compound  symmetry  case  theory  d_max from Pt to its first coordination shell [Å]  strain component in the direction normal to (010) [%]
IrPt2PdSi4  Pm  +2% biaxial strain in the (010) plane  r²SCAN  2.986  -2.466